Task: estimate the GGA-PBE result for cubic GaBi (Pm-3m).
Answer: unit-cell volume (Z = 1) 51.97 Å³ and volume per atom 25.99 Å³

Task: estimate the r2SCAN+rVV10 result for monoclinic KVO2(SO4)·3H2O (P2_1).
Answer: unit cell volume (Z = 2) 362.9 Å³

Q: What does rigid-ion Morse (force field) give for orthorhombic BaCa2Ti3O9 (Cmmm)?
A: The conventional cell volume (Z = 2) is 356.2 Å³ and the volume per atom is 11.87 Å³.

Q: What does r²SCAN give for Hf4ZrRh (P4/mmm)?
A: The unit cell volume (6 atoms) is 123.9 Å³ and the volume per atom is 20.65 Å³.